DFT results

According to MACE-MPA-0 (machine-learned potential), MnPbSTe (R3m) (remark: not the ground state; doubtful: it relaxed to a cell whose proportions differ from the given one's by over 8%) has a ΔHf of -0.32 eV atom⁻¹. According to r2SCAN, CoCsF6K (F-43m) has a ΔHf of -2.55 eV atom⁻¹. According to r2SCAN, Ni13Sn3Te2 (I4/mmm) has a ΔHf of -0.09 eV atom⁻¹. According to r2SCAN, Ba6P3Pt3Ra2 (R3) has a ΔHf of -1.00 eV atom⁻¹.